Simulation summary

1. Na (#229): LAK unit cell volume (2 atoms) 74.50 Å³, volume per atom 37.25 Å³
2. Dy3Ru4Al12 (P63/mmc): DFT (r2SCAN) unit cell volume (Z = 2) 631.6 Å³, volume per atom 16.62 Å³